DFT results

Ti6In2O in C2/m by r2SCAN, harmonic -> highest phonon frequency calculated with r2SCAN 479 cm-1, min. cell-doubling phonon freq. (r2SCAN, imaginary as negative) 78 cm-1, band-edge frequency ratio f_upper/f_lower of the first phononic bandgap calculated with r2SCAN (1 if no gap exists) 1.07, harmonic vibrational heat capacity per unit volume at 298 K calculated with r2SCAN 2.291 MJ/(m³·K)